First-principles data

Within r2SCAN+rVV10, WTa$_5$Te$_2$ (space group Pmma, #51) is found to have a unit cell volume of 324.5 Å³, a number of formula units Z of 2 and a volume per atom of 20.28 Å³. Within DFT (r2SCAN), aluminum trifluoride (space group P6/mmm, #191) is found to have a unit-cell volume of 150.7 Å³, a number of atoms in the cell of 12 and a volume per atom of 12.56 Å³.